Computed values

compound; space group; system; theory; remark; result
Ti4NbC4; I4/m; -; DFT (r2SCAN); -; "Bader partial charge averaged over Ti sites 1.65 e; Bader partial charge averaged over Nb sites 1.17 e; Bader partial charge averaged over C sites -1.94 e"
orthorhombic B2 Fe6 Si1; Immm; -; DFT (r2SCAN); -; "Fe 3d PDOS at EF (states/eV/Fe atom) 0.74; Si 3p PDOS at EF (states/eV/Si atom) 0.24; B 2p PDOS at EF (states/eV/B atom) 0.19"
InP0.75As0.25/Ge heterojunction on a (110) In0.315Ga0.685As substrate; -; -; HSE06+SOC; -; "valence band offset ΔEv (positive if lower in Ge) -0.751 eV; calculated Eg(InAs0.25P0.75) 1.13 eV; calculated Eg(Ge) 0.214 eV"
monoclinic W-Ni-Pt compound W2NiPt8; C2/m; -; DFT (r2SCAN); -; magnetic moment 0.1 μ_B/atom
hexagonal Y-Pd-Ag compound Y3Pd5Ag; P6_3/mcm; -; DFT (r2SCAN); -; "mean atoms-in-molecules (AIM) basin volume for Y 14.2 Å³; mean atoms-in-molecules (AIM) basin volume for Pd 22.4 Å³; mean atoms-in-molecules (AIM) basin volume for Ag 19.7 Å³"
Pd6Cu2Ag; P-6m2; -; DFT (r2SCAN); -; "imaginary part of the interband dielectric function at 3 eV 10; imaginary part of the interband dielectric function at 5 eV 5.1"
rhombohedral cesium ruthenium oxide (CsRu2O8); R-3m; -; DFT (r2SCAN); -; "main component Vzz of the EFG tensor at Cs -2.51 ×10²¹ V/m²; Cs-site field-gradient asymmetry parameter 0.00; size of the Cs NMR quadrupolar coupling CQ 0.208 MHz; highest ν_NQR(Cs) 0.045 MHz; main component Vzz of the EFG tensor at Ru -2.22 ×10²¹ V/m²; Ru-site field-gradient asymmetry parameter 0.01"
orthorhombic strontium calcium copper oxide (Sr3CaCu4O8); Pmmm; (010) surface plane, terminated by half a layer of Cu4O4 over Sr3CaO4, from the bulk band edges; hybrid DFT (HSE06); -; surface ionization potential 5.2 eV
cubic Mg-Mo-Fe compound MgMoFe4; F-43m; -; DFT (r2SCAN); -; "reflectivity at 450 nm 61 %; reflectivity at 550 nm 61 %; reflectivity at 633 nm 53 %; reflectivity at 650 nm 53 %"
Sr2Cu3O5; Immm; -; Meep, on r2SCAN+U with the gap of HSE06; -; "wire-grid PER at 365 nm 14.6 dB; WGP transmission T (λ = 365 nm) 72 %"
tetragonal Ca-Pd-Au compound Ca2PdAu; P4/mmm; -; DFT (r2SCAN); -; "free-carrier plasma frequency 5.41 eV; RMS Fermi velocity 7.79 ×10⁵ m/s; ρ0 × λ 14.7 ×10⁻¹⁶ Ω m²; ħω_p,min 5.37 eV; Drude plasma energy (maximum over directions) 5.44 eV; figure of merit ρλ along the optimal transport axis 14.1 ×10⁻¹⁶ Ω m²"
monoclinic Sr-Ga-Sn compound Sr8GaSn2; C2/m; -; DFT (r2SCAN); -; "tin 5p occupation number per atom 4.4; normalized first moment of the occupied Sn 5p projected density of states about EF -1.66 eV"
tetragonal scandium iridium silver carbide (Sc2IrAgC); P4/mmm; -; DFT (r2SCAN); metallic, and in good metals electrons carry most of the heat; "ratio of bulk modulus to shear modulus 1.85; longitudinal speed of sound 5.50 km/s; shear wave velocity 3.08 km/s; average sound velocity 3.43 km/s; Debye temperature θD 402 K; amorphous limit of the lattice thermal conductivity 1.0 W/(m·K)"
orthorhombic calcium aluminum antimonide (Ca5Al2Sb6); Pbam; point defect Ge_Sb, 4h position, fractional coordinates 0.02, 0.4, 0.5, optimal growth conditions for forming this defect; r2SCAN+rVV10 with HSE06 band edges; further charges may be stable; "E_form at the VBM (q = +1) 0.53 eV; E_form at the VBM (q = 0) 0.42 eV; E_form at the VBM (q = -1) 0.66 eV"
tetragonal Fe-Au compound Fe3Au2; I4/mmm; -; r2SCAN+SOC; -; spin magnetisation 1.45 T
CsNaB2Br8; P-3; -; r2SCAN+rVV10; -; "first-neighbor distance r(B–Br) 2.02 Å; first-neighbor distance r(Na–Br) 2.98 Å; first-neighbor distance r(Cs–Br) 3.75 Å"
hexagonal Sc-Ag-Al-Sn compound Sc3AgAl3Sn2; P-62m; -; DFT (r2SCAN); -; density of states at the Fermi level 0.46 per eV per atom
Cr2VO5; I41/amd; -; r2SCAN+U; -; B0 183 GPa
rhombohedral sodium copper telluride (NaCu3Te2); R-3m; -; DFT (r2SCAN); -; static dielectric constant κ 22
orthorhombic potassium silver antimonide (K2AgSb); Cmcm; -; DFT (r2SCAN); -; magnetic moment 0.0 μ_B/atom
monoclinic rubidium thallium vanadium chloride (Rb3TlV2Cl9); C2/m; -; hybrid DFT (HSE06); -; "calculated lowest direct bandgap 0.61 eV; calculated SOC-corrected band gap 0.59 eV"
triclinic F2 O3 Te2; P-1; p-type carriers; r2SCAN+SOC; -; "Seebeck coefficient at 600 K and a carrier concentration of 1e+18 cm⁻³ 761 μV/K; Seebeck coefficient at 600 K and a carrier concentration of 1e+19 cm⁻³ 563 μV/K; Seebeck coefficient at 600 K and a carrier concentration of 1e+20 cm⁻³ 365 μV/K; Seebeck coefficient at 600 K and a carrier concentration of 1e+21 cm⁻³ 170 μV/K"
orthorhombic yttrium palladium silicide (Y2PdSi3); Imm2; -; DFT (r2SCAN); -; "main component Vzz of the EFG tensor at Pd 10.8 ×10²¹ V/m²; Pd-site field-gradient asymmetry parameter 0.18; size of the Pd NMR quadrupolar coupling CQ 173 MHz; highest ν_NQR(Pd) 51.5 MHz"
rhombohedral yttrium beryllium iodide (Y6BeI12); R-3; -; a learned potential, harmonic, on a structure that the potential relaxed and DFT didn't; -; "frequency of the softest zone-centre optic mode with a machine-learning interatomic potential (negative when imaginary) 37 cm-1; MLIP highest zone-center phonon frequency without the non-analytical correction 477 cm-1; minimum phonon frequency over cell-doubling q-points with a machine-learned interatomic potential (negative values denote imaginary frequencies) 24 cm-1; most negative phonon frequency (MLIP, 0 if no imaginary modes) 0 cm-1; MLIP maximum phonon frequency 490 cm-1; mean phonon frequency ⟨ω⟩ (MLIP) 115 cm-1"
Zn0.625Mg0.375O/Zn0.8125Cd0.1875O heterojunction on a (10−10) Mg0.0625Zn0.9375O substrate; -; -; HSE06+SOC; -; "conduction band offset ΔEc (positive if lower in Zn0.625Mg0.375O) -0.888 eV; calculated Eg(Mg0.375Zn0.625O) 3.312 eV; calculated Eg(Cd0.1875Zn0.8125O) 1.955 eV"
monoclinic hafnium tin oxide (HfSnO4); P2/c; -; DFT (PBEsol); -; "lowest optical phonon frequency at Γ (imaginary shown as negative) 105.8 cm-1; lattice thermal conductivity at 300 K, averaged over x, y and z 14.31 W/(m·K); orientation-averaged phonon thermal conductivity at 300 K for isotopically pure material 14.43 W/(m·K)"
FeScO2Cl2; Pmm2; -; r2SCAN+U+rVV10; -; formation enthalpy -2.3 eV/atom
hexagonal chromium dinitride; P-6m2; n-type carriers; r2SCAN+SOC; The undoped crystal's own electrons and holes change the coefficient by 10 μV/K or more up to 10¹⁸ per cm³ at 600 K and up to 10²⁰ at 900 K, and the second set's often at heavier doping and lower temperature too. Those values, of which some even have their sign reversed, hang on the gap, and on giving electrons and holes the same relaxation time. r2SCAN usually makes a gap too narrow. HSE06 gives these bands a gap of 0.47 eV; "Seebeck coefficient at 600 K and a carrier concentration of 1e+18 cm⁻³ -305 μV/K; Seebeck coefficient at 600 K and a carrier concentration of 1e+19 cm⁻³ -479 μV/K; Seebeck coefficient at 600 K and a carrier concentration of 1e+20 cm⁻³ -294 μV/K; Seebeck coefficient at 600 K and a carrier concentration of 1e+21 cm⁻³ -145 μV/K"
cubic Zr-Ni-Bi compound ZrNiBi; F-43m; -; DFT (r2SCAN); -; "transition temperature Tc calculated with μ* set to 0.10 3.6 K; transition temperature Tc calculated with μ* set to 0.16 1.7 K"
tetragonal CaO2(001) on γ-AgI(100); -; -; r2SCAN+rVV10; -; "work of separation 0.309 J/m²; smallest cross-interface atomic separation 2.85 Å; interfacial dipole -0.258 eV"
tetragonal Ge1 Nb1 O6 Sc1; P4_2nm; -; DFT (r2SCAN); without LO-TO splitting; highest phonon wavenumber at q = 0 (without LO–TO splitting) 829 cm-1
tetragonal yttrium platinum germanide (YPt5Ge); P4/mmm; -; DFT (r2SCAN); -; "modulus of rigidity (G) 71.2 GPa; Young's modulus E 190 GPa; Poisson ratio (ν) 0.34; ρ 15.9 g/cm3; K 193 GPa; universal anisotropy 0.36"